{"compound": "Si2BP", "space_group": "R3m", "method": "HSE", "n-type Fermi surface complexity factor Nv*K* from HSE06": 7.1, "minimum eigenvalue of the electron effective mass tensor at the HSE06 level [m_0]": 0.26, "effective mass m* of electrons along the axis of largest mass from the HSE06 hybrid functional [m_0]": 0.31, "HSE06 minimum direct CB1–CB2 splitting near the CBM [eV]": 0.35, "assured HSE06 conduction-band complexity factor": 7.1, "assured electron density-of-states effective mass (HSE06) [m_0]": 1.09}